Computed values

crystal	symmetry	functional	unit cell volume [Å³]	number of formula units Z
niobium(V) oxide	Pmmn	DFT-PBE	203.0	2